DFT results

Calculations on GaPtPd (Pnma) with DFT (r2SCAN) yield a mean Bader charge on palladium atoms of -0.24 e, a mean Bader charge on platinum atoms of -0.58 e and a mean Bader charge on gallium atoms of 0.82 e.
Calculations on MoP2O7 (P21/c) with r2SCAN+U yield an electron band mass of 11.00 m0.
Calculations on a-Si<sub>0.585</sub>N<sub>0.415</sub>:H (35 at.% H, 2.098 g/cc) with r2SCAN+rVV10 (remark: a learned potential made the glass) yield a specific heat capacity in the harmonic approximation at 500 K of 1.18 J/g·K and a specific heat capacity in the harmonic approximation at 600 K of 1.27 J/g·K.
With hybrid DFT (HSE06), we obtain for C<sub>19</sub>H<sub>14</sub>O<sub>4</sub> (P-1) a computed smallest direct band-gap energy E<sub>g</sub>,dir of 3.74 eV and a computed band gap with SOC of 3.70 eV.